First-principles data

Within PET-MAD-S 1.6 (machine-learned potential), Ti6Ga2C (P4/mmm) is found to have a conventional cell volume of 135.7 Å³ and a number of formula units Z of 1.
orthorhombic RuSbP (Pmn2₁, #31) was studied in PBEsol0, where its unit-cell volume equals 102.6 Å³ and its number of atoms in the cell equals 6.